Simulation summary

Q: What does DFT (PBEsol) give for NiSiP$_{2}$ in P$\bar{4}$m2 (+1% biaxial (001) strain at constant perpendicular cell length)?
A: The DOS within ~0.2 eV of E$_{F}$ is 0.413 states/eV per atom, the mean magnitude of the group velocity on the Fermi surface is 5.108 10⁵ m/s, the energy relative to the unstrained structure is 2.317 meV/atom and the average in-plane stress (tensile positive) is 2.190 GPa.

Q: What does TM give for B2 CoGa in Pm$\bar{3}$m?
A: The DOS within ~0.2 eV of E$_{F}$ is 0.651 states/eV per atom and the mean magnitude of the group velocity on the Fermi surface is 2.445 10⁵ m/s.

Task: estimate the DFT (PBEsol) result for Ca$_{2}$MgRhO$_{6}$ in R$\bar{3}$ ((0001) in-plane biaxial strain of -1.2%) (remark: not the ground state).
Answer: DOS within ~0.2 eV of E$_{F}$ 0.538 states/eV per atom, spin polarisation in the vicinity of the Fermi level 6.44 % and maximum site-projected spin moment 0.990 μ_B

Q: What does DFT (r2SCAN) give for Ag$_{5}$Li$_{3}$ in P4/mmm (at p = 6 GPa)?
A: The DOS within ~0.2 eV of E$_{F}$ is 0.314 states/eV per atom.

Q: What does hybrid DFT (HSE06) give for the (1 0 0) facet of TaMo in P4/nmm (9.6 Å thick) (remark: doubtful)?
A: The DOS within ~0.2 eV of E$_{F}$ is 0.724 states/eV per atom.

Q: What does DFT (r2SCAN) give for In2AgAu3Sn3 in P3m1 (+4.5% shear strain between [11-20] and [0001]) (remark: doubtful)?
A: The DOS within ~0.2 eV of E$_{F}$ is 0.295 states/eV per atom.

Task: estimate the HSE12s+SOC result for the (0 1 0) facet of LaCoC in P2$_{1}$/c (12.5 Å thick).
Answer: DOS within ~0.2 eV of E$_{F}$ 0.203 states/eV per atom

Q: What does rev-vdW-DF2 give for PtAu$_{5}$ in C2/m?
A: The DOS within ~0.2 eV of E$_{F}$ is 0.335 states/eV per atom.

Q: What does hybrid DFT (HSE06) give for InBi in P4/nmm (+1% uniaxial strain along [110]) (remark: doubtful: the k-mesh, or the interpolation on it, may be too coarse)?
A: The DOS within ~0.2 eV of E$_{F}$ is 0.112 states/eV per atom.

Q: What does hybrid DFT (HSE06) give for In$_{2}$GaAsBi$_{2}$ in Imm2?
A: The DOS within ~0.2 eV of E$_{F}$ is 0.030 states/eV per atom.

Q: What does DFT (PBEsol) give for the (1 0 0) facet of La$_{2}$Ir$_{2}$Ni in Immm (8.5 Å thick)?
A: The DOS within ~0.2 eV of E$_{F}$ is 0.973 states/eV per atom.

Q: What does DFT (PBEsol) give for YSc$_{2}$Se$_{3}$ in P$\bar{3}$m1 (same cell size and shape as YSc$_{2}$S$_{3}$)?
A: The DOS within ~0.2 eV of E$_{F}$ is 0.443 states/eV per atom.

Task: estimate the HISS result for the (1 0 0) facet of IrCo$_{7}$Ni$_{2}$ in C2/m (12.5 Å thick).
Answer: DOS within ~0.2 eV of E$_{F}$ 0.212 states/eV per atom, spin polarisation in the vicinity of the Fermi level 10.72 % and maximum site-projected spin moment 2.263 μ_B

Q: What does TASK give for Pu in Fddd ((010) in-plane biaxial strain of +2.4%)?
A: The DOS within ~0.2 eV of E$_{F}$ is 1.983 states/eV per atom and the mean magnitude of the group velocity on the Fermi surface is 2.587 10⁵ m/s.

Q: What does DFT (r2SCAN) give for Co$_{5}$Mn$_{2}$ in C2/m (same cell size and shape as Co$_{5}$Pd$_{2}$)?
A: The DOS within ~0.2 eV of E$_{F}$ is 0.741 states/eV per atom, the spin polarisation in the vicinity of the Fermi level is -58.95 % and the maximum site-projected spin moment is 3.583 μ_B.

Task: estimate the DFT (LDA) result for TiWCN in I41md.
Answer: DOS within ~0.2 eV of E$_{F}$ 0.499 states/eV per atom

Task: estimate the hybrid DFT (HSE06) result for CoGaAl$_{2}$ in Cmcm ((010) in-plane biaxial strain of -3%).
Answer: DOS within ~0.2 eV of E$_{F}$ 0.201 states/eV per atom, energy relative to the unstrained structure 15.50 meV/atom and average in-plane stress (tensile positive) -6.509 GPa

Task: estimate the DFT (LDA) result for SrTiNiAs2 in I-4m2.
Answer: DOS within ~0.2 eV of E$_{F}$ 0.234 states/eV per atom

Q: What does DFT (PBEsol) give for WMo$_{2}$ in Cmme?
A: The DOS within ~0.2 eV of E$_{F}$ is 0.584 states/eV per atom, the polarization-averaged intraband plasma energy is 7.898 eV and the mean ρ$_{0}$ × λ over crystal directions is 7.001 10⁻¹⁶ Ω m².

Q: What does DFT (PBEsol) give for a thin film exposing the (101) face of Mg$_{2}$PdSn$_{2}$ (film thickness ~9 Å, plane indexed on the ordered lattice, In replacing the outermost Mg atoms)?
A: The DOS within ~0.2 eV of E$_{F}$ is 0.346 states/eV per atom.

Task: estimate the r2SCAN+rVV10 result for the (1 1 0) facet of Mg$_{2}$AuSn in P4/mmm (6.9 Å thick) (remark: doubtful).
Answer: DOS within ~0.2 eV of E$_{F}$ 0.448 states/eV per atom

Task: estimate the HSE03 result for V$_{2}$MoO$_{6}$ in P$\bar{3}$1m.
Answer: DOS within ~0.2 eV of E$_{F}$ 0.068 states/eV per atom, spin polarisation in the vicinity of the Fermi level 100 % and maximum site-projected spin moment 1.562 μ_B

Task: estimate the optB88-vdW result for Ca$_{2}$NiN$_{2}$ in C2/m (uniaxial [010] strain of +1%).
Answer: DOS within ~0.2 eV of E$_{F}$ 0.378 states/eV per atom

Task: estimate the hybrid DFT (HSE06) result for Al$_{2}$LaInSi in I4mm.
Answer: DOS within ~0.2 eV of E$_{F}$ 0.356 states/eV per atom